At the r2SCAN level, TiW3 in Immm shows a lowest optical phonon frequency at Γ (imaginary shown as negative) of 145.9 cm⁻¹.
At the r2SCAN level, the (100) surface of Zn4BeS5 in I-4m2 (ending in Zn4BeS5 over Zn4BeS5, from the bulk band edges) shows a surface electron affinity of 3.2 eV.
At the r2SCAN+rVV10 level, Na5H29I2O24 (101) in P-1 (terminated by 3 H, with H beneath) shows an occupied surface-state energy relative to the VBM of 0.30 eV and an isotropic part of the surface stress tensor (positive for tension) of 0.5 N/m.
At the r2SCAN level, Sc2PdB3C3Bi (10-12) in P3 shows a surface energy γ of 1.4 J/m2.
According to HSE06, erbium incorporated on the tin sublattice in Ti2Sn in P6_3/mmc (with 16.7% erbium) has a spin polarization ratio near the Fermi energy of -1.29 %, a total magnetic moment per cell of 1.903 Bohr magnetons and a largest local spin magnetic moment μ_spin of 3.175 Bohr magnetons.
At the r2SCAN with HSE06 band edges level, a substitutional Sn impurity at the Sb site (Sn_Sb) in half-Heusler VRuSb in F-43m (in the growth that favours it most) shows a defect formation energy of the 0 charge state for EF at the valence band edge of 1.08 eV and a defect formation energy of the -1 charge state for EF at the valence band edge of 1.09 eV.
According to r2SCAN with HSE06 band edges, a B vacancy defect (VB) in calcite-type InBO3 in R-3c (remark: further charges may be stable) has a trap level Et − Ev (2-/3-) of 3.59 eV and a trap depth Ec − Et (2-/3-) of 1.12 eV.
At the r2SCAN level, Bi2ZnB2O7 in Pba2 shows a Pugh's ratio B/G of 2.10, a vl of 4.90 km/s, a transverse speed of sound of 2.65 km/s, an average elastic wave velocity vm of 2.96 km/s, a Debye temperature θD of 382 K and a minimal lattice thermal conductivity (k_min) of 1.1 W/mK.
According to PBEsol, TaZn3 in P-6m2 (on the lattice of TaAu3) has a product of resistivity and electron mean free path in the ab plane of 9.287 10⁻¹⁶ Ω m² and a ρ0λ along c of 22.03 10⁻¹⁶ Ω m².
According to r2SCAN with HSE06 band edges, a substitutional K impurity at the Ba site (KBa) in BaSi7N10 in Pc (remark: further charges may be stable) has a ZPL position for electron capture by a center of charge 0 of 4.23 eV, a relaxation energy for electron capture in charge state 0 of 0.86 eV, a mean energy of the phonons coupled to electron capture by a center of charge 0 of 87 meV, a lower bound on the electron–phonon coupling strength (Huang–Rhys S) for electron capture at defect charge 0 of 9.8, a classical NMP barrier (e⁻ capture, initial charge state 0) of 3.33 eV and a vertical emission energy for radiative electron capture by the 0 state of 3.38 eV.
According to r2SCAN, Hf4C2O in C2/m has a total DOS at the Fermi energy calculated with SOC of 0.35 per eV per atom and a cohesion energy calculated with SO coupling of 7.43 eV per atom.
At the r2SCAN+rVV10 and r2SCAN level, W3MoTe2Se6 in P-6m2 (remark: signs depend on the cell's orientation) shows a d22 coefficient of -0.6 pC/N.
According to r2SCAN+rVV10 shifted to the HSE06 gap, CsAcSnS4 in P21/m has a refractive index in the long-wavelength limit of 2.15, a high-frequency dielectric constant ε∞ of 4.60, a refractive index at a wavelength of 589 nm of 2.23, a long-wavelength refractive-index anisotropy of 0.074, a 589 nm birefringence of 0.091 and a Vd of 18.
According to r2SCAN+rVV10 with HSE06 band edges, a substitutional F impurity at the Se site (FSe) in DyPSe3S in P-1 (site 2i at 0.07 0.04 0.73, in the growth that favours it most) has a defect formation energy of the +1 charge state for EF at the valence band edge of 0.58 eV, a defect formation energy of the 0 charge state for EF at the valence band edge of 1.38 eV and a defect formation energy of the -1 charge state for EF at the valence band edge of 2.56 eV.
According to r2SCAN+rVV10, Ge3AsP2 in C2/m has a √⟨u²⟩ per Cartesian component for Ge at 298 K of 0.099 Å, a √⟨u²⟩ per Cartesian component for As at 298 K of 0.104 Å and a √⟨u²⟩ per Cartesian component for P at 298 K of 0.101 Å.
At the r2SCAN level, chalcopyrite CuAlS2 in I-42d shows a crystal density of 3.50 g cm⁻³, an energy relative to competing phases of -64 meV/atom and an E_coh of 4.32 eV per atom. In the lab, it shows a density of 3.47 g/cm³ (chalcopyrite).